orthorhombic W8Al (Immm) was studied in GGA-PBEsol (remark: doubtful: it relaxed to a cell whose proportions differ from the given one's by over 8%), where its volume of the unit cell (18 atoms) equals 280.3 Å³.
Within TM, BaTiAs2 (P63/mmc) is found to have a volume of the unit cell (8 atoms) of 192.0 Å³.
Within MACE-MPA-0+D3(BJ) (machine-learned potential), monoclinic GeSiO4 (C2) is found to have a volume of the unit cell of 371.7 Å³ and a number of formula units Z of 4.
monoclinic Pb5S2I6 (C2/m) was studied in GGA-PBE, where its volume of the unit cell (Z = 2) equals 1014 Å³.
beta-MoGe2 (I4/mmm) was studied in PET-OMAD-S (machine-learned potential), where its volume of the unit cell (6 atoms) equals 88.81 Å³.
Within r2SCAN meta-GGA, rhombohedral Lu2GaAlO6 (R3) is found to have a volume of the unit cell (hexagonal axes) of 318.0 Å³, a number of formula units Z of 3 and a volume per atom of 10.60 Å³.
Within PET-MAD-S 1.6 (machine-learned potential), tetragonal AuGaS2 (I-42d) is found to have a volume of the unit cell (16 atoms) of 337.7 Å³ and a volume per atom of 21.11 Å³.
Within GGA-PBEsol, cubic thorium monosulfide (Fm-3m) is found to have a volume of the unit cell of 181.0 Å³ and a number of atoms in the cell of 8.
Within r2SCAN meta-GGA, monoclinic PuNbO4 (C2/c) is found to have a volume of the unit cell (Z = 4) of 315.4 Å³.
MgCd3Se4 (P-43m) was studied in GGA-PBEsol, where its volume of the unit cell equals 220.9 Å³ and its number of formula units Z equals 1.
Within PET-OMAD-S (machine-learned potential), CdZnSe2 (P4/mmm) is found to have a volume of the unit cell (4 atoms) of 82.05 Å³.
Within GGA-PBEsol, Y3Ge2 (P4/mbm) is found to have a volume of the unit cell (10 atoms) of 236.4 Å³.
Within r2SCAN meta-GGA, Cu3PSe2S2 (Pmn21) is found to have a volume of the unit cell (Z = 2) of 299.2 Å³.
Within r2SCAN meta-GGA, orthorhombic Mg18Ti6O23 (Pmmm) is found to have a volume of the unit cell (Z = 1) of 450.3 Å³.
Within PET-OMat-S (machine-learned potential), rhombohedral PtCo2Ni2Al5 (R3m) is found to have a volume of the unit cell (hexagonal axes) of 375.0 Å³, a number of atoms in the cell of 30 and a volume per atom of 12.50 Å³.
Mg2Pd5Si (Pbam) was studied in r2SCAN meta-GGA, where its volume of the unit cell equals 233.8 Å³ and its number of atoms in the cell equals 16.
cubic Y2CuAg (Fm-3m) was studied in r2SCAN meta-GGA, where its volume of the unit cell (16 atoms) equals 358.1 Å³.
Within GGA-PBEsol, cubic Be2Au (Fd-3m) is found to have a volume of the unit cell of 258.7 Å³ and a number of atoms in the cell of 24.
orthorhombic lutetium(III) selenide (Pbcn) was studied in r²SCAN+rVV10, where its volume of the unit cell equals 516.0 Å³, its number of formula units Z equals 4 and its volume per atom equals 25.80 Å³.
Within PET-MAD-S 1.6 (machine-learned potential), Ti2NbWC3 (Cm) is found to have a volume of the unit cell of 162.4 Å³ and a number of atoms in the cell of 14.
hexagonal Ca3AgAl3Si2 (P-62m) was studied in r2SCAN meta-GGA, where its volume of the unit cell (Z = 1) equals 185.4 Å³.
Within GGA-PBEsol, orthorhombic Sc4InN5 (Immm) is found to have a volume of the unit cell of 228.4 Å³ and a number of formula units Z of 2.
orthorhombic Ag2CuIn (Pmm2) was studied in MACE-MPA-0 (machine-learned potential) (remark: doubtful: it relaxed to a cell whose proportions differ from the given one's by over 8%), where its volume of the unit cell equals 70.51 Å³, its number of formula units Z equals 1 and its volume per atom equals 17.63 Å³.
tetragonal RhIrAl2 (P4/mmm) was studied in r2SCAN meta-GGA, where its volume of the unit cell (4 atoms) equals 53.23 Å³.